Calculated properties

KNdS<sub>2</sub> (0001) [R-3m]/BaSiF<sub>6</sub> (11-20) [R-3m] heterointerface by r2SCAN+rVV10 with HSE06 band edges (remark: 4f levels left out) → ΔE<sub>v</sub> (KNdS<sub>2</sub> relative to BaSiF<sub>6</sub>) 7.70 eV, ΔE<sub>c</sub> (KNdS<sub>2</sub> relative to BaSiF<sub>6</sub>) 0.46 eV
MgO (100) [Fm-3m]/MoO<sub>3</sub> (100) [Pnma] heterointerface by r2SCAN+rVV10 with HSE06 band edges → ΔE<sub>v</sub> (MgO relative to MoO<sub>3</sub>) 1.91 eV, ΔE<sub>c</sub> (MgO relative to MoO<sub>3</sub>) 5.40 eV
Cm B4C(010) on Pnma SnSe(100) by r2SCAN+rVV10 with HSE06 band edges → ΔE<sub>v</sub> (B<sub>4</sub>C relative to SnSe) -0.91 eV, ΔE<sub>c</sub> (B<sub>4</sub>C relative to SnSe) 1.89 eV
CaSnF<sub>6</sub> (01-12) [R-3]/Ba<sub>2</sub>TiO<sub>4</sub> (001) [P2<sub>1</sub>/c] heterointerface by r2SCAN+rVV10 with HSE06 band edges → ΔE<sub>v</sub> (CaSnF<sub>6</sub> relative to Ba<sub>2</sub>TiO<sub>4</sub>) -4.61 eV, ΔE<sub>c</sub> (CaSnF<sub>6</sub> relative to Ba<sub>2</sub>TiO<sub>4</sub>) -2.40 eV
SrTe (100) [Fm-3m]/SiGe (110) [F-43m] heterointerface by r2SCAN+rVV10 with HSE06 band edges → ΔE<sub>v</sub> (SrTe relative to SiGe) -0.87 eV, ΔE<sub>c</sub> (SrTe relative to SiGe) 0.32 eV
InGaP<sub>2</sub> (100) [P-4m2] [zincblende (110)]/Ge (110) [Fd-3m] heterointerface by r2SCAN+rVV10 with HSE06 band edges (remark: not checked against measurements) → ΔE<sub>v</sub> (InGaP<sub>2</sub> relative to Ge) -0.95 eV, ΔE<sub>c</sub> (InGaP<sub>2</sub> relative to Ge) 0.16 eV
CdSnAs<sub>2</sub> (101) [I-42d]/AgAlTe<sub>2</sub> (101) [I-42d] heterointerface, coincidence cell 2 by r2SCAN+rVV10 with dielectric-dependent hybrid r2SCAN band edges (remark: this method missed its lab check) → ΔE<sub>v</sub> (CdSnAs<sub>2</sub> relative to AgAlTe<sub>2</sub>) 0.70 eV, ΔE<sub>c</sub> (CdSnAs<sub>2</sub> relative to AgAlTe<sub>2</sub>) -1.40 eV
As<sub>2</sub>Se<sub>3</sub> (010) [P2<sub>1</sub>/c]/BeS (110) [F-43m] heterointerface by r2SCAN+rVV10 with HSE06 band edges → ΔE<sub>v</sub> (As<sub>2</sub>Se<sub>3</sub> relative to BeS) 1.45 eV, ΔE<sub>c</sub> (As<sub>2</sub>Se<sub>3</sub> relative to BeS) -0.66 eV
Mg<sub>3</sub>BN<sub>3</sub> (10-10) [P6<sub>3</sub>/mmc]/MgAl<sub>2</sub>Se<sub>4</sub> (0001) [R-3m] heterointerface by r2SCAN+rVV10 with HSE06 band edges → ΔE<sub>v</sub> (Mg<sub>3</sub>BN<sub>3</sub> relative to MgAl<sub>2</sub>Se<sub>4</sub>) 0.96 eV, ΔE<sub>c</sub> (Mg<sub>3</sub>BN<sub>3</sub> relative to MgAl<sub>2</sub>Se<sub>4</sub>) 1.58 eV
LiNbO<sub>2</sub> (0001) [P6<sub>3</sub>/mmc]/Cu<sub>2</sub>O (111) [Pn-3m] heterointerface by r2SCAN+rVV10 with HSE06 band edges → ΔE<sub>v</sub> (LiNbO<sub>2</sub> relative to Cu<sub>2</sub>O) 1.01 eV, ΔE<sub>c</sub> (LiNbO<sub>2</sub> relative to Cu<sub>2</sub>O) 1.41 eV
Sb<sub>2</sub>Se<sub>3</sub> (100) [Pnma]/TiCoSb (110) [F-43m] heterointerface by r2SCAN+rVV10 with HSE06 band edges → ΔE<sub>v</sub> (Sb<sub>2</sub>Se<sub>3</sub> relative to TiCoSb) -0.34 eV, ΔE<sub>c</sub> (Sb<sub>2</sub>Se<sub>3</sub> relative to TiCoSb) -0.40 eV
Ge (111) [Fd-3m]/BAs (111)B [F-43m] heterointerface by r2SCAN+rVV10 with HSE06 band edges → ΔE<sub>v</sub> (Ge relative to BAs) 0.486 eV, ΔE<sub>c</sub> (Ge relative to BAs) -0.598 eV